LDA run on trigonal yttrium gallium nitride (Y3GaN4) (No. 156) (remark: doubtful: it relaxed to a cell whose proportions differ from the given one's by over 8%) finished: volume of the conventional unit cell (8 atoms) = 122.3 Å³
vdW-DF-cx run on zinc-blende InP (No. 216) finished: volume of the conventional unit cell (Z = 4) = 205.0 Å³
PET-OMAD-S (machine-learned potential) run on rhombohedral B5Al3N4As4 (No. 160) finished: volume of the conventional unit cell (hexagonal axes, Z = 3) = 564.0 Å³
PET-OMat-S (machine-learned potential) run on rhombohedral K5LiSbAs (No. 160) finished: volume of the conventional unit cell (hexagonal axes) = 867.5 Å³, number of formula units Z = 3
r2SCAN+rVV10 run on NbI4 (Cmc21) finished: volume of the conventional unit cell = 1454 Å³, number of atoms in the cell = 40
r²SCAN run on Pd4AuCuSn2 (Amm2) finished: volume of the conventional unit cell = 258.6 Å³, number of atoms in the cell = 16, volume per atom = 16.16 Å³
r²SCAN run on hexagonal lutetium osmium iridium boride (Lu5Os3Ir8B2) (No. 187) finished: volume of the conventional unit cell = 287.5 Å³, number of atoms in the cell = 18
vdW-DF-C09 run on tetragonal K2MgSiS4 (No. 121) finished: volume of the conventional unit cell = 359.8 Å³, number of formula units Z = 2